DFT results

We ran HISS on ordered ScAl0.5In0.5 (Fm-3m, No. 225) and found that its unit cell volume (16 atoms) is 331.8 Å³ and its volume per atom is 20.74 Å³. When Pt2STe (R3m) is calculated with LDA, the unit cell volume (hexagonal axes) is 231.0 Å³ and the number of atoms in the cell is 12. When MnP-type palladium monogermanide (Pnma, No. 62) is calculated with MS2, the conventional cell volume (Z = 4) is 126.0 Å³. When CsN2V (Fd-3m, No. 227) is calculated with HSE06, the conventional cell volume is 567.6 Å³ and the number of formula units Z is 8.